First-principles data

At the r²SCAN+rVV10 level, CsRbWS₄ in P2₁/m shows a Cv(50 K) of 78.4 J/(mol K), a Cv(100 K) of 116.9 J/(mol K), a Cv(200 K) of 147.0 J/(mol K), a Cv(298 K) of 159.6 J/(mol K), a Cv(600 K) of 170.1 J/(mol K) and a Cv(1000 K) of 172.9 J/(mol K).
At the r²SCAN+rVV10 level, La6AsP2S3 in C2/m shows an energy above the ground-state hull of 2 meV atom⁻¹, a crystal binding energy relative to isolated atoms of 5.92 eV per atom, a DOS at EF of 0.36 per eV per atom, a band value of the electronic specific heat coefficient of 10.1 mJ/(mol K²) and a mass density of 5.51 g/cc.
According to r2SCAN meta-GGA, Zr₃AuZn₈ in R3m has an energy above the ground-state hull of 53 meV atom⁻¹, a crystal binding energy relative to isolated atoms of 3.00 eV per atom, a DOS at EF of 0.51 per eV per atom, a band value of the electronic specific heat coefficient of 14.3 mJ/(mol K²), a mass density of 8.56 g/cc and a heat of formation with spin-orbit effects included of -0.310 eV per atom.
According to PBEsol+DMFT, Mg₃ZrRh₄ in P4/mmm has a Sommerfeld parameter γ of 7.656 mJ/(mol K²).
At the r2SCAN meta-GGA level, Pd₂Si₃ in P6₃/mmc shows an energy above the ground-state hull of 143 meV atom⁻¹, a crystal binding energy relative to isolated atoms of 4.71 eV per atom, a DOS at EF of 0.24 per eV per atom, a band value of the electronic specific heat coefficient of 2.90 mJ/(mol K²) and a mass density of 6.27 g/cc.
At the PBEsol+DMFT level, Rh₂CuAl₃ in Cmmm shows a Sommerfeld parameter γ of 5.478 mJ/(mol K²).
At the r2SCAN meta-GGA level, Ni₃Cu₂ in R3̄m shows an energy above the ground-state hull of 39 meV atom⁻¹, a crystal binding energy relative to isolated atoms of 4.31 eV per atom, a DOS at EF of 1.05 per eV per atom, a band value of the electronic specific heat coefficient of 12.30 mJ/(mol K²) and a mass density of 9.30 g/cc.
At the r2SCAN meta-GGA level, Ta3WMn4 in Pmmm shows an energy above the ground-state hull of 74 meV atom⁻¹, a crystal binding energy relative to isolated atoms of 5.62 eV per atom, a DOS at EF of 0.30 per eV per atom, a band value of the electronic specific heat coefficient of 5.76 mJ/(mol K²), a mass density of 14.16 g/cc and a heat of formation with spin-orbit effects included of -0.037 eV per atom.
According to r2SCAN meta-GGA, Mo2FePt in P4/mmm has an energy above the ground-state hull of 132 meV atom⁻¹, a crystal binding energy relative to isolated atoms of 5.46 eV per atom, a DOS at EF of 0.70 per eV per atom, a band value of the electronic specific heat coefficient of 6.60 mJ/(mol K²), a mass density of 12.89 g/cc and a heat of formation with spin-orbit effects included of -0.052 eV per atom.
According to r²SCAN+rVV10, AgIn₂Se₄ in P4̄2m has an energy above the ground-state hull of 88 meV atom⁻¹, a crystal binding energy relative to isolated atoms of 3.19 eV per atom, a DOS at EF of 0.61 per eV per atom, a band value of the electronic specific heat coefficient of 10.15 mJ/(mol K²) and a mass density of 5.55 g/cc.
According to r²SCAN+rVV10, SrAuVTe₃ in P2₁/m has an energy above the ground-state hull of 119 meV atom⁻¹, a crystal binding energy relative to isolated atoms of 3.87 eV per atom, a DOS at EF of 0.58 per eV per atom, a band value of the electronic specific heat coefficient of 8.16 mJ/(mol K²), a mass density of 7.31 g/cc and a heat of formation with spin-orbit effects included of -0.830 eV per atom.
According to r2SCAN meta-GGA, Mg2Zr2Zn15 in R-3m has an energy above the ground-state hull of 48 meV atom⁻¹, a crystal binding energy relative to isolated atoms of 2.11 eV per atom, a DOS at EF of 0.22 per eV per atom, a band value of the electronic specific heat coefficient of 10.1 mJ/(mol K²) and a mass density of 6.95 g/cc.
At the r2SCAN meta-GGA level, La₄CoCu in P2₁/m shows an energy above the ground-state hull of 63 meV atom⁻¹, a crystal binding energy relative to isolated atoms of 4.08 eV per atom, a DOS at EF of 1.01 per eV per atom, a band value of the electronic specific heat coefficient of 14.34 mJ/(mol K²) and a mass density of 6.55 g/cc.
At the r²SCAN+U level, YbCu₂Mo₃O₁₂ in P2₁/m shows a DOS at EF of 0.37 per eV per atom, a band value of the electronic specific heat coefficient of 15.8 mJ/(mol K²), a mass density of 5.32 g/cc and a heat of formation with spin-orbit effects included of -1.970 eV per atom.
According to PBEsol+DMFT, Ti2Se3Te in P-6m2 has a Sommerfeld parameter γ of 5.172 mJ/(mol K²).
According to r²SCAN+rVV10, Ba₂AgPuS₅ in Cmc2₁ has an energy above the ground-state hull of 62 meV atom⁻¹, a crystal binding energy relative to isolated atoms of 4.67 eV per atom, a DOS at EF of 0.52 per eV per atom, a band value of the electronic specific heat coefficient of 11.16 mJ/(mol K²), a mass density of 5.61 g/cc and a heat of formation with spin-orbit effects included of -1.712 eV per atom.
At the r2SCAN meta-GGA level, Zr₄GeC₂Sb in P6̄m2 shows an energy above the ground-state hull of 41 meV atom⁻¹, a crystal binding energy relative to isolated atoms of 6.44 eV per atom, a DOS at EF of 0.48 per eV per atom, a band value of the electronic specific heat coefficient of 9.04 mJ/(mol K²), a mass density of 7.01 g/cc and a heat of formation with spin-orbit effects included of -0.893 eV per atom.
At the PET-OMAD-S (machine-learned potential) level, TiSiN₂O in Cc shows a lowest q = 0 optical phonon frequency ν_opt (minus sign if imaginary) of 141.9 1/cm, an isotropically averaged linear thermal expansion coefficient (TEC) at 300 K of -1.426 10⁻⁶/K, a Gruneisen gamma at 300 K of -0.221, a heat capacity at constant pressure (300 K) of 79.80 J/(mol K) and an entropy at 298.15 K of 70.75 J/(mol K).
At the r2SCAN meta-GGA level, BaMg2 in Fd-3m shows an energy above the ground-state hull of 15 meV atom⁻¹, a crystal binding energy relative to isolated atoms of 1.90 eV per atom, a DOS at EF of 1.25 per eV per atom, a band value of the electronic specific heat coefficient of 8.82 mJ/(mol K²) and a mass density of 3.00 g/cc.
According to r2SCAN meta-GGA, Mn2NbGa in P4/mmm has an energy above the ground-state hull of 111 meV atom⁻¹, a crystal binding energy relative to isolated atoms of 4.07 eV per atom, a DOS at EF of 0.61 per eV per atom, a band value of the electronic specific heat coefficient of 5.80 mJ/(mol K²) and a mass density of 7.63 g/cc.
According to PBEsol+DMFT, Ta2WMoC4 in Amm2 has a Sommerfeld parameter γ of 14.224 mJ/(mol K²).
At the r2SCAN meta-GGA level, Ce2ON in R-3m shows an energy above the ground-state hull of 0.0 meV atom⁻¹, a crystal binding energy relative to isolated atoms of 6.34 eV per atom, a DOS at EF of 0.71 per eV per atom, a band value of the electronic specific heat coefficient of 6.72 mJ/(mol K²) and a mass density of 7.97 g/cc.
At the r2SCAN meta-GGA level, Rh6Zn5As in Immm shows an energy above the ground-state hull of 0.0 meV atom⁻¹, a crystal binding energy relative to isolated atoms of 4.08 eV per atom, a DOS at EF of 0.29 per eV per atom, a band value of the electronic specific heat coefficient of 8.3 mJ/(mol K²) and a mass density of 10.55 g/cc.
According to r2SCAN meta-GGA, MnAmSe₃ in Cmcm has an energy above the ground-state hull of 30 meV atom⁻¹, a crystal binding energy relative to isolated atoms of 3.91 eV per atom, a DOS at EF of 0.73 per eV per atom, a band value of the electronic specific heat coefficient of 8.55 mJ/(mol K²), a mass density of 7.93 g/cc and a heat of formation with spin-orbit effects included of -1.304 eV per atom.